Crystal  Symmetry  Case  Functional  Remark  Result
zinc-blende CdS  -  sulfur interstitial (S$_\text{i}$)  r²SCAN with HSE06 band edges  -  zero phonon line (electron capture at charge +1) 1.44 eV; relaxation energy (electron capture at charge +1) 0.44 eV; mean phonon energy (electron capture at charge +1) 36 meV; lower bound on the Huang Rhys factor (electron capture at charge +1) 12.2; classical barrier to nonradiative capture (electron capture at charge +1) 0.58 eV; emission peak if radiative (electron capture at charge +1) 1.00 eV
Gd$_{2}$MoO$_{2}$ (gadolinium molybdenum oxide)  I4/mmm  -  PBEsol  -  net moment 3.57 μB/atom
MgZnGe$_{2}$O$_{6}$  C2/c  -  r2SCAN  -  bulk modulus 109 GPa
Al$_{4}$BP$_{5}$  R3m  -  PBEsol  -  lowest optical phonon at the zone centre (negative if imaginary) 70.21 cm⁻¹
CaAl2O4  P21  -  r2SCAN  -  bulk modulus 86 GPa
C$_{6}$H$_{10}$  P$\bar{1}$  -  r²SCAN+rVV10  -  bulk modulus 11 GPa
melt-quenched amorphous Se$_{0.48}$Te$_{0.34}$Ge$_{0.18}$  -  -  r²SCAN+rVV10  a learned potential made the glass; this method failed its lab check; its conductivities tend to be low  Allen-Feldman thermal conductivity at 300 K 0.123 W/(m K); thermal diffusivity at 300 K 0.103 mm²/s
RbBaTaS4  Pnma  (100) surface, ending in S (out of BaS) over Ba  r²SCAN+rVV10  -  outer atoms move out from slab middle (S) -0.14 Å